First-principles data

GGA-PBEsol predicts that TaNi6Cu5 [P2/m] has a mean density of states in a window of roughly ±0.4 eV centred on E_F of 0.664 states/eV per atom.
r²SCAN+rVV10 gives rubidium germanium bromide (RbGeBr3) [R3m] a formation energy relative to the convex hull of 20 meV atom⁻¹, an atomization energy per atom of 3.04 eV atom⁻¹ and a mass per unit volume of 3.93 g cm⁻³.
HISS gives the Zr2AuGe2 (100) surface [P4/mbm] (10.2 Å film) (remark: doubtful: it includes the strain energy of another functional's geometry) a surface energy γ of 1.75 J/m².
HSE gives Ba4Sr2Te3S3 [Cm] a formation energy per atom of -2.10 eV atom⁻¹.
SevenNet-l3i5+D3(BJ) (machine-learned potential) gives MgGeTeO6 [P312] a formation energy per atom of -1.71 eV atom⁻¹.
r²SCAN+rVV10 gives tetragonal RuO2(110) grown on tetragonal PbTiO3(100) a minimum interfacial distance of 1.85 Å and an interfacial dipole of 0.63 eV.
r²SCAN with HSE06 band edges gives a Ho-on-Cu antisite in HoCuS₂ [Pnma] a N_unpaired (excluding 4f, q = +2) of 0.00 and a N_unpaired (excluding 4f, q = +1) of 1.
r²SCAN+rVV10 predicts that the Sc5SiTe5 (010) surface [C2/m] has a surface energy γ of 0.54 J/m².
GGA-PBEsol gives chalcopyrite MgSnP2 (+3.6% uniaxial strain along [110]) an E_strain of 6.265 meV atom⁻¹ and a tension-positive uniaxial stress of 2.220 GPa.
r²SCAN+rVV10 predicts that Ba4Ga4SnSe12 [P-421c] has a Pugh ratio (K/G) of 2.11, a v_l of 3.38 km/s, a transverse wave speed c_T of 1.82 km/s, a Debye-averaged speed of sound of 2.03 km/s, a T_D of 198 K and a minimum lattice thermal conductivity κ_min of 0.42 W/(m·K).
r²SCAN + SOC predicts that H2Si2O3 [R-3] has a VB spin splitting of 0.00 meV, a valence-band linear Rashba/Dresselhaus spin-splitting coefficient of 0.00 eV Å, a conduction-band spin splitting of 0.00 meV and a CB spin-splitting coefficient α of 0.00 eV Å.
r²SCAN gives Li2Sc3Cr3O6(CO3)4 [P-1] a mass per unit volume of 3.45 g cm⁻³, a decomposition energy (negative if stable) of 30 meV atom⁻¹ and an atomization energy per atom of 5.98 eV atom⁻¹.
HSE gives CsLiLaCl5 [C2/c] a calculated direct gap E_g^dir of 6.29 eV and a calculated E_g^SOC of 6.19 eV.
r²SCAN gives the NbCuGa2 (001) surface [P4/mmm] (terminated by a half layer of Ga over NbCu) a surface energy γ of 2.09 J/m².
GGA-PBEsol gives the (010) surface of Sc6Ir5Pt [Cmmm] (13.3 Å film) a mean density of states in a window of roughly ±0.2 eV centred on E_F of 0.647 states/eV per atom.
r²SCAN+rVV10 gives ZnNpBr6 [P-31m] a net magnetic moment μ of 0.00 μ_B/atom.
r²SCAN with HSE06 band edges gives a F-for-O substitution (FO) in silica (SiO2) [Cc] (site 4a at 0.44 0.44 0.02) a full width at half maximum of the emission band at 300 K for hole capture at charge 0 of 1.07 eV.
r²SCAN+rVV10 predicts that C6H16N2O10Te2V2 [P-1] has a 5p-projected electron count per Te site in the occupied bands of 1.8 and an occupied Te 5p band centre relative to the VBM of -4.01 eV.
r²SCAN predicts that the Rh2VSn (001) surface [I4/mmm] (terminated by a half layer of Rh over VSn) has an electron work function of 4.23 eV.
r²SCAN+rVV10 gives (C4H8N10)Cl2·2H2O [P-1] a formation energy per atom of -0.27 eV atom⁻¹.
r²SCAN+rVV10 with HSE06 band edges gives F on Te's site in Cd8Te7Se [F-43m] (site 24g at 0.5 0.25 0.25, in the growth that favours it most) a defect formation energy at the valence band maximum (q = +1) of 0.49 eV and a defect formation energy at the valence band maximum (q = -1) of 2.71 eV.
r²SCAN gives Pd8CuSb2 [Immm] a principal EFG component V_zz at the Cu site of 0.77 ×10²¹ V/m², an EFG asymmetry parameter η at the Cu site of 0.72, a modulus of the copper nuclear quadrupole coupling e²Qq/h of 4.09 MHz, a maximum copper nuclear quadrupole resonance (NQR) frequency of 2.21 MHz, a principal EFG component V_zz at the Sb site of -2.72 ×10²¹ V/m² and an EFG asymmetry parameter η at the Sb site of 0.52.
PET-OMat-S (machine-learned potential) predicts that CdHg3ZnS5 [R3m] (at 1 GPa) has a cell volume per atom of 24.9 Å^3/atom.
r²SCAN gives Sc2GeTe [P63/mmc] an ε_2 at 3 eV excluding the intraband (Drude) term of 12 and an ε_2 at 5 eV excluding the intraband (Drude) term of 8.8.
HSE gives Pb3Te2At2 [C2/m] a calculated bandgap of 1.50 eV.
r²SCAN+rVV10 predicts that Zn4SeS3 [P-43m] has a maximum acousto-optical figure of merit n⁶p²/(ρv³) for longitudinal sound waves of 2.73 10⁻¹⁵ s³/kg, a maximum Brillouin figure of merit n⁷p²/(ρv) of 61.0 10⁻⁹ m² s/kg, an orientation-averaged dn/dp of -0.17 10⁻³ per GPa and a largest stress-optical coefficient of 19.51 per TPa.
HSE gives a N self-interstitial (N_i) in Hf3O3N2 [Cmcm] (remark: further charges may be stable) an E(3+/+) - E_VBM of 1.19 eV, an E_CBM - E(3+/+) of 3.39 eV, an E(+/0) - E_VBM of 1.54 eV, an E_CBM - E(+/0) of 3.04 eV, an E(0/-) - E_VBM of 1.99 eV and an E_CBM - E(0/-) of 2.59 eV.
r²SCAN with HSE06 band edges predicts that Cl on F's site in AlF3 [P4/nmm] (site 8j at 0.12 0.12 0.09) has a zero-phonon energy for electron capture at a centre of charge +1 of 8.18 eV, a relaxation energy for electron capture in charge state +1 of 1.65 eV, a mean phonon energy of the q → q − 1 electron-capture transition with q = +1 of 63 meV, a Huang–Rhys factor (lower bound) for electron capture in the +1 charge state of 26.4 and a PL band maximum ħω_max for radiative capture of a CBM electron in charge state +1 of 6.52 eV.
r²SCAN gives Fe3Ni3Pt2 [Pmmm] a C11 of 278 GPa, a C12 of 176 GPa, a C13 of 161 GPa, a C22 of 286 GPa, a C23 of 164 GPa and a C33 of 322 GPa.
r²SCAN+rVV10 shifted to the HSE06 gap predicts that CdBeTe2 [Pmc21] has a refractive index n_a at 589 nm of 2.84, an index of refraction along b at a wavelength of 589 nm of 2.92 and a n_c(589 nm) of 2.92.
BEEF-vdW gives Sc4NbV3Si4 [I-42m] (remark: doubtful: the cell isn't fully relaxed) a cell volume per atom of 17.1 Å^3/atom.
r²SCAN gives Ti3TaTl2C2 [P3m1] (at 3 GPa) a calculated bandgap of 0.00 eV.